Th3P4-type U3As4; DFT (r2SCAN); magnetic polarization J 0.44 T; spin polarisation at the Fermi level 100 % [lab value: saturation moment per atom 0.733 μB (Th3P4 type)]
rhombohedral LaAlO3 (space group R-3c); hybrid DFT (HSE06); unit-cell parameter a 5.358 Å; c 13.07 Å; volumetric mass density 6.559 g/cc; mean distance to the closest neighbouring atom 2.019 Å; average distance d_avg from Al to the 6 nearest atoms 1.901 Å [lab value: a = 3.79 Å (rhombohedrally distorted perovskite, pseudo-cubic cell), density 6.51 g/cm³ (rhombohedral perovskite)]
SrP6N12H4 (space group Cmce, no. 64); r2SCAN+rVV10; formation enthalpy -0.73 eV atom⁻¹
La3Zn2As6 (space group C2/m, no. 12); DFT (r2SCAN); shortest Zn–As bond length 2.46 Å; As–As nearest-neighbor distance 2.87 Å; shortest La–As bond length 3.08 Å
Cs2Rb4Zn2O5 (space group C2/m, no. 12); r2SCAN + SOC; VB spin splitting 0.00 meV; k-linear spin-splitting coefficient of the valence band 0.00 eV Å; energy separation of the spin-split conduction bands 0.00 meV; spin-splitting strength α in the conduction band 0.00 eV Å
corkite (PbFe3(PO4)(SO4)(OH)6); r2SCAN+U and HSE06; frequency ω of the strongest infrared-active mode 3239 1/cm; IR intensity of the most intense mode 4752 km/mol; total IR intensity 26557 km/mol; maximum polar-mode LO frequency ω_LO 3548 1/cm
Hf2AlB6 (space group P6/mmm); DFT (r2SCAN); 5d orbital population per Hf atom (occupied states) 3.1; occupied Hf 5d band center relative to the Fermi level -4.23 eV; 3p orbital population per Al atom (occupied states) 1.4; occupied Al 3p band center relative to the Fermi level -7.62 eV; 2p orbital population per B atom (occupied states) 2.6; occupied B 2p band center relative to the Fermi level -5.35 eV
La5Ru2Au (space group I4/mcm, no. 140); DFT (r2SCAN); real dielectric function ε_1(633 nm) -7.3; absorptive part ε_2 of the complex permittivity for 633 nm light 23